When CeCo2Al3 [P6/mmm, hexagonal] is calculated with DFT-LDA, the calculated energy band gap is 0.00 eV.

When FeRu2O6 [P4_2/mnm, tetragonal] is calculated with HSE06 hybrid DFT, the largest unsigned sphere-projected magnetic moment among iron sites is 3.97 μ_B and the largest unsigned sphere-projected magnetic moment among ruthenium sites is 1.27 μ_B.

We ran r2SCAN+rVV10 on RbK3S2 [P-4m2] and found that its electron effective mass is 0.37 m_e.

When Sc4S3 [Cmmm] is calculated with r2SCAN+rVV10, the bulk modulus B is 96 GPa.

We ran r2SCAN meta-GGA on Ba5LaIn6 [Immm, orthorhombic] and found that its Ba 5p PDOS per atom integrated over occupied states is 6.0, its centre of gravity of the occupied Ba 5p states with respect to the Fermi energy is -14.12 eV, its La 5d PDOS per atom integrated over occupied states is 2.2, its centre of gravity of the occupied La 5d states with respect to the Fermi energy is -1.85 eV, its La 4f PDOS per atom integrated over occupied states is 0.1 and its centre of gravity of the occupied La 4f states with respect to the Fermi energy is -0.89 eV.

When Ca4SiN [Cmcm, orthorhombic] is calculated with r2SCAN+rVV10, the exfoliation energy (E_exf) is 55.5 meV Å⁻², the energy cost per atom of exfoliating a layer is 149 meV atom⁻¹, the exfoliation energy from a more stable stacking is 59.9 meV Å⁻², the N(EF) of the monolayer is 0.08 per eV per atom and the energy overlap between the valence and conduction bands of a single layer is 0.04 eV.

We ran r2SCAN meta-GGA on V10Co [C2/m, monoclinic] and found that its net spin moment is 0.11 μ_B/atom.

We ran r2SCAN meta-GGA on lanthanum lutetium oxide (LaLuO3) [R-3c, rhombohedral] (remark: has imaginary modes) and found that its ε∞ is 4.38, its optical index n is 2.09, its birefringence is 0.125, its sub-gap reflectivity R is 0.125, its optical polarizability is 9.32 Å³ per formula unit and its ωLO,max is 613 cm⁻¹.

When AgFe2Cl6 [C2, monoclinic] is calculated with r2SCAN+U+rVV10, the net spin moment is 0.11 μ_B/atom.

When N on O's site in Ni2Sc2O7 [Fd-3m] (site 48f at 0.34 0.12 0.12) is calculated with HSE06 hybrid DFT (remark: further charges may be stable), the (3+/2+) level relative to the valence band maximum is 0.46 eV and the (3+/2+) level's depth below the conduction band minimum is 1.55 eV.

When Ba2Mg3In [R-3m] is calculated with r2SCAN meta-GGA, the imaginary dielectric function ε2 (interband only) at 3 eV is 9.2 and the imaginary dielectric function ε2 (interband only) at 5 eV is 2.4.

When RhAu8 [I4/mmm, tetragonal] is calculated with r2SCAN+rVV10, the volume per atom is 16.8 Å^3/atom.

We ran r2SCAN meta-GGA on YbRh [Pm-3m, cubic] and found that its unscreened Drude plasma energy is 5.02 eV, its lowest bulk plasmon energy is 11.57 eV, its quasi-static Q_LSPR (−ε1/ε2) at 633 nm is 0.48, its total solar absorptance of an opaque surface is 38 %, its luminous transmittance of a 10 nm thick film is 37 % and its average interband contribution to Im(ε) in the 800–2500 nm range is 29.

When HgZn3S4 [P-4m2] is calculated with DFT (PBEsol), the lowest zone-center optical phonon frequency (negative if imaginary) is 29.13 cm⁻¹, the isotropic average of the lattice thermal conductivity tensor at 300 K is 3.570 W/m-K, the κ_lat ⊥ c at 300 K is 4.538 W/m-K, the κL along the c axis at 300 K is 1.634 W/m-K and the mean phonon thermal conductivity κph at 300 K, excluding phonon-isotope scattering is 3.711 W/m-K.

When BaCu(PO4)F [P2_12_12_1, orthorhombic] is calculated with r2SCAN and HSE06, the low-frequency dielectric constant is 10.4.

We ran r2SCAN meta-GGA on InCr4S8 [F-43m] and found that its volume per atom is 19.6 Å^3/atom.